Calculated properties

tetragonal YCmV2O8 (space group I-4m2) by r2SCAN → net magnetic moment 7 μB per formula unit, magnetisation μ_0M 0.49 T
EuFe4Cm3O12 (space group Pm) by r2SCAN+U → net magnetic moment 13 μB per formula unit, magnetisation μ_0M 0.64 T
orthorhombic Cm2WN4 (space group Fddd) by r2SCAN → net magnetic moment 0.00 μB per formula unit
LiCmCl4 (space group I41/a) by r2SCAN → net magnetic moment 7 μB per formula unit, magnetisation μ_0M 0.58 T